We ran LDA on Pb4(BO3)2(SO4) (P21/c) and found that its lattice constant a is 6.801 Å, its b-axis lattice constant is 15.701 Å, its cell length c is 9.398 Å and its interaxial angle β is 109.84 degrees.
We ran r2SCAN on a (011)-oriented ZrCrMn surface (Pm) and found that its γ$_{surf}$ is 2.04 J m-2.
When Ti5V2O13 (P-1) (temperature: 300) is calculated with r2SCAN, the four-phonon (4ph) share of scattering among the phonons responsible for heat transport at 300 K from the Peierls–Boltzmann equation in r2SCAN is 11.5 % and the mean free path above which phonons carry half of the heat at 300 K (Boltzmann transport, r²SCAN) is 21.3 nm.
We ran r2SCAN+rVV10 on CsKNaSb (P$\bar{3}$m1) and found that its V$_{zz}$(Sb) is -0.90 ×10²¹ V/m², its quadrupole asymmetry parameter for antimony is 0.00, its magnitude of the Sb quadrupole coupling constant is 11.8 MHz and its highest zero-field quadrupole resonance frequency of the Sb nuclei is 3.54 MHz.
When Li$_{3}$BiS$_{3}$ (R$\bar{3}$) is calculated with HSE06, the atomic volume is 20.3 Å^3/atom.
When Ag(O2)F (P21) is calculated with r2SCAN+rVV10, the B$_{0}$ is 34 GPa.
We ran HSE06, as a correction to r2SCAN+rVV10 on a (010)-oriented Li$_{2}$CdSiSe$_{4}$ surface (Pmn2$_{1}$) (atoms: as cut, against: water) and found that its surface IP_HSE06 is 5.82 eV and its surface electron affinity (EA) from the HSE06 hybrid functional is 2.65 eV.
When InGa$_{5}$P$_{4}$As$_{2}$ (P3m1) is calculated with HSE06, the minimum optical phonon frequency ω$_{min}$ at the Γ point (imaginary modes negative) is 39.45 cm-1.
When TlNiAsO$_{4}$ (R$\bar{3}$) is calculated with r2SCAN+U, the splitting between the top valence band and the next same-spin band is 0.01 eV.
We ran r2SCAN+rVV10 with HSE06 band edges on Pm-3m NbIr3(100) on P-4m2 AlInAs2(001) [zincblende (100)] (remark: this method failed a lab check: a barrier's change between two metals on one substrate) and found that its Schottky barrier to the conduction band is 0.63 eV and its Schottky barrier to the valence band is 0.77 eV.
When Co2HfGe (Fm-3m) is calculated with r2SCAN, the Co 3d partial density of states at the Fermi level per eV per Co atom is 0.14, the Hf 5d partial density of states at the Fermi level per eV per Hf atom is 0.24, the Ge 4s partial density of states at the Fermi level per eV per Ge atom is 0.007 and the Ge 4p partial density of states at the Fermi level per eV per Ge atom is 0.091.
We ran r2SCAN shifted to the HSE06 gap on Sr4Rh2HfO9 (P321) and found that its zero-frequency electronic refractive index is 2.08, its electronic part of the relative permittivity (ε$_{el}$) is 4.31, its real refractive index (589 nm) is 2.13, its double refraction at long wavelengths is 0.192, its birefringence at 589 nm is 0.215 and its Abbe no. is 28.
We ran r2SCAN+U on Sr$_{2}$CoPoO$_{6}$ (P2$_{1}$/c) and found that its electron DOS effective mass is 0.62 m_e, its effective density of states at the conduction band edge at 300 K is 1.2e+19 cm⁻³, its E(next same-spin CB) − E(lowest CB) is 1.06 eV, its hole effective mass is 1.4 m_e, its density-of-states mass m$_{d}$* for holes is 2.5 m_e and its effective density of states at the valence band edge at 300 K is 1e+20 cm⁻³.
When ScPt$_{9}$In$_{2}$ (P4/mmm) is calculated with r2SCAN, the closest Pt–Pt contact distance is 2.80 Å, the d$_{NN}$(Sc–Pt) is 2.80 Å and the d$_{NN}$(Pt–In) is 2.83 Å.
When CuPd$_{2}$S$_{4}$ (Cmmm) is calculated with r2SCAN, the copper 3d occupation number per atom is 9.6, the E$_{F}$-referenced center of mass of the occupied Cu 3d partial DOS is -2.49 eV, the palladium 4d occupation number per atom is 8.6, the E$_{F}$-referenced center of mass of the occupied Pd 4d partial DOS is -4.10 eV, the sulfur 3p occupation number per atom is 4.5 and the E$_{F}$-referenced center of mass of the occupied S 3p partial DOS is -3.87 eV.
We ran G0W0@r2SCAN (with r2SCAN's spin-orbit coupling added) on beta-Mg$_{3}$As$_{2}$ and found that its computed spin-orbit-corrected G0W0 minimum direct gap is 2.13 eV and its computed minimum direct gap minus fundamental gap from G0W0 with spin-orbit coupling is 0.19 eV.